First-principles data

formula & space group & system & functional & E$_{sol}$(B_C) [eV] & enthalpy of solution of B substituting for C at the solubility limit [eV] & B_C defect relaxation volume ΔV$_{rel}$ [Å3] \\
\hline
TiTaC$_2$ & R$\bar{3}$m & isolated B solute atom & r²SCAN & -0.32 & 0.76 & 1.9 \\